Calculated properties

Task: estimate the the study of a defect in DD-RSH-CAM (with r2SCAN+rVV10's lattice and size correction) result for the point defect Clᵢ in alpha-P₄S₅.
Answer: DD-RSH-CAM donor transition level below the conduction band minimum 2.00 eV, DD-RSH-CAM acceptor transition level of the defect relative to the valence band maximum 2.03 eV and DD-RSH-CAM energy separation between the deepest defect level and the nearer of the VBM and CBM 1.97 eV

Task: estimate the the study of a defect in DD-RSH-CAM (with r2SCAN's lattice and size correction) result for the point defect Sr(Y) in BiO₆Y₃ (R-3).
Answer: DD-RSH-CAM donor transition level below the conduction band minimum 3.13 eV, DD-RSH-CAM acceptor transition level of the defect relative to the valence band maximum 1.53 eV and DD-RSH-CAM energy separation between the deepest defect level and the nearer of the VBM and CBM 1.53 eV